Compound & Space group & Case & Functional & Remark & Result \\
\hline
Sr3BiP & Pnma & - & r²SCAN+rVV10 shifted to the HSE06 gap & - & theoretical onset energy in excess of the band gap E$_g$ 0.12 eV; photon energy hν at the 10 per micron onset of direct absorption 2.12 eV; direct optical absorption coefficient α at λ = 589 nm 9.7 per μm; ideal solar cell efficiency η (thickness L = 0.5 μm, direct absorption) 29.4 % \\
Th$_2$CoNi & P2$_1$/m, No. 11 & - & r²SCAN & - & interband contribution to ε$_2$ at 0.5 eV 42; interband contribution to ε$_2$ at 0.75 eV 44; interband contribution to ε$_2$ at 1 eV 36; interband contribution to ε$_2$ at 1.25 eV 31; interband contribution to ε$_2$ at 1.5 eV 35; interband contribution to ε$_2$ at 2 eV 29 \\
melt-quenched amorphous Al$_{0.72}$Si$_{0.12}$Hf$_{0.09}$Ta$_{0.07}$O$_{1.675}$ & - & - & r²SCAN+rVV10 & a learned potential made the glass & density (d) 4.267 g/cm^3; Young's modulus 132.482 GPa; average cation coordination number 4.791; mean bond distance 1.843 Å; energy of formation ΔE$_f$ -3.207 eV/atom \\
Ca$_2$PtScO$_6$ & P2$_1$/c, No. 14 & - & r²SCAN & may be too low, without LO-TO splitting & max. phonon frequency 739 1/cm \\
Sr2ScO3Cl & P4/nmm & (100) surface, 10.2 Å film & GGA-PBEsol & - & E$_{vac}$ − E$_{CBM}$ 1.58 eV \\
InSb$_3$S$_6$ & P2$_1$/m, No. 11 & nanosheet, 1 layer & rVV10 & - & theoretical bandgap 1.04 eV \\
Sr$_2$MnZrS$_5$ & Cmc2$_1$, No. 36 & at 600 K & r²SCAN & - & a-axis lattice thermal conductivity 1.2 W/m·K; b-axis lattice thermal conductivity 0.65 W/m·K; κ$_L$ along c 0.55 W/m·K \\
RbPS$_3$ & Immm, No. 71 & - & r²SCAN+D3(BJ) & - & V/N 26.7 Å3/atom \\
Ba$_2$CaC$_6$O$_6$N$_6$ & R$\bar{3}$, No. 148 & - & r²SCAN & - & pressure coefficient of the highest-frequency mode 4.7 cm-1/GPa; Grüneisen parameter of the highest-frequency mode 0.15; lowest Grüneisen parameter among modes from 50 cm-1 upward -0.06; bulk modulus B 49 GPa \\
Ta$_2$Se & P4/nmm, No. 129 & Ir-on-Ta substitution ($\mathrm{Ir_{Ta}}$) (13-fold site), 1 in 16 & HSE12s & - & near-Fermi-level density of states (DOS, window half-width ≈ 0.4 eV) 0.440 states/eV per atom \\
Mg$_2$SSe & P$\bar{4}$m2, No. 115 & +1.5% biaxial strain in the (100) plane, other dimensions held & PET-MAD-S 1.6 (machine-learned potential) & - & strain energy E$_s$ 4.034 meV per atom; mean in-plane stress σ$_∥$ (positive = tensile) 1.716 GPa \\
W$_3$Hg & Pm$\bar{3}$n, No. 223 & - & SevenNet-0 (machine-learned potential) & - & lowest zone-centre optic mode frequency (negative when imaginary) 20.48 1/cm \\
ZnTi(BO$_3$)$_2$ & P2$_1$/c, No. 14 & O self-interstitial ($\mathrm{O_{i}}$) & r²SCAN with HSE06 band edges & - & no. of unpaired e⁻ (charge +2) 0.00; no. of unpaired e⁻ (charge +1) 1; no. of unpaired e⁻ (charge 0) 0.00; no. of unpaired e⁻ (charge -2) 0.00 \\
Rb$_3$NpGe$_2$O$_8$ & C2/m, No. 12 & - & HSE & - & theoretical smallest valence-to-conduction band separation at the same k-point 3.24 eV \\
Y$_4$BSe$_2$S & I$\bar{4}$m2, No. 119 & - & r²SCAN & - & closest Y–B contact distance 2.55 Å; closest Y–S contact distance 2.77 Å; closest Y–Se contact distance 2.81 Å \\
La$_2$Ni$_4$SbAs$_3$ & P$\bar{4}$m2, No. 115 & - & r²SCAN & - & abs. cross section per particle volume (small sphere in water, 400–700 nm) 17 μm²/μm³; abs. cross section per particle volume (small sphere in water, 700–1350 nm) 7.7 μm²/μm³ \\